DFT results

When quadruple perovskite NdCu3Fe4O12 is calculated with r²SCAN+U with the gap of HSE06, with independent particles, the k (film, λ = 248 nm) is 1.61 and the Re(ñ) of the film at 248 nm is 2.75.